Calculated properties

Formula	Space group	System	Method	Remark	Result
SrLaAsSe	R3m	Se vacancy	r2SCAN+rVV10 with HSE06 band edges	further charges may be stable	ZPL energy for hole capture by the +1 charge state 0.68 eV; lattice relaxation energy for hole capture by the +1 charge state 0.38 eV; average phonon energy ⟨ħω⟩ for hole trapping at a defect of charge +1 16 meV; lower-bound Huang-Rhys factor for capture of a hole by the defect with charge +1 23.5; classical barrier for nonradiative hole capture in charge state +1 0.06 eV
LaIn<sub>2</sub>Sb	P4/mmm, #123	-	r2SCAN+rVV10	-	colour parameter L* 85; CIE a* 4; b* (CIELAB color) 8; CIE 1976 a,b chroma 9
CdZn<sub>2</sub>Te<sub>3</sub>	Cc, #9	vacant Cd site, in the growth limit that most favours this defect	r2SCAN+rVV10 with HSE06 band edges	further charges may be stable	charge-state +4 formation energy (E<sub>F</sub> at the VB maximum) 2.98 eV; charge-state +3 formation energy (E<sub>F</sub> at the VB maximum) 2.35 eV; charge-state +2 formation energy (E<sub>F</sub> at the VB maximum) 2.15 eV; charge-state +1 formation energy (E<sub>F</sub> at the VB maximum) 3.06 eV; charge-state -1 formation energy (E<sub>F</sub> at the VB maximum) 2.40 eV; charge-state -2 formation energy (E<sub>F</sub> at the VB maximum) 2.62 eV
SrCa2WN4	Pbca	at 600 K	r²SCAN	-	lattice thermal conductivity 1.3 W/m·K; lattice thermal conductivity κ<sub>pure</sub> of isotopically pure material 1.3 W/m·K; κ<sub>ph</sub> with boundary scattering for 100 nm grains 1.2 W/m·K; lattice thermal diffusivity 0.57 mm²/s; volumetric heat capacity at constant volume 2.31 MJ/(m³ K); heat-capacity-weighted anharmonic phonon linewidth as a percentage of frequency 5.7
Sr<sub>2</sub>PdIn<sub>7</sub>	P-4m2, #115	-	r²SCAN	-	Sr 4d partial density of states at the Fermi level per eV per Sr atom 0.30; Pd 4d partial density of states at the Fermi level per eV per Pd atom 0.25; In 5s partial density of states at the Fermi level per eV per In atom 0.061; In 5p partial density of states at the Fermi level per eV per In atom 0.30
cubic BaTiO3	Pm-3m	(100) surface, ending in BaO over TiO2 and, on the other side, ending in TiO2 over BaO	r²SCAN	-	average surface energy 1.13 J m⁻²; occupied surface-state level above the bulk VBM 1.25 eV; depth of empty surface states below the conduction band minimum 0.24 eV; mean tensile surface stress τ (in-plane average) 2.4 N/m
Na<sub>2</sub>HgO<sub>2</sub>	I4/mmm, #139	free holes	r2SCAN + SOC	-	thermopower S with 1e+18 carriers/cm³ at 600 K 829 uV/K; thermopower S with 1e+19 carriers/cm³ at 600 K 631 uV/K; thermopower S with 1e+20 carriers/cm³ at 600 K 434 uV/K; thermopower S with 1e+21 carriers/cm³ at 600 K 244 uV/K
aluminum monosulfide	R-3m, #166	-	r2SCAN+rVV10	-	bulk modulus B 35 GPa
ZrCuAuAl	P-6m2, #187	-	r²SCAN	-	average imaginary part of the interband relative permittivity (800–2500 nm) 25
MgYGaGe<sub>2</sub>	P3m1, #156	-	HSE06	-	electronic DOS in a window of about ±0.2 eV centered on the Fermi energy 0.104 states/eV per atom; polycrystalline shear modulus in the Voigt-Reuss-Hill approximation 45.73 GPa; Young's modulus (Voigt–Reuss–Hill average) 112.0 GPa; elastic constant C<sub>11</sub> 130.8 GPa; elastic constant C<sub>12</sub> 40.30 GPa; elastic constant C<sub>13</sub> 37.41 GPa
Sc5ZrN4	C2/m	-	r²SCAN	-	distance between the nearest scandium and nitrogen atoms 2.20 Å; distance between the nearest zirconium and nitrogen atoms 2.29 Å
Bi<sub>2</sub>Sb<sub>2</sub>S<sub>3</sub>	R-3m, #166	-	HSE06	-	calculated band gap 0.00 eV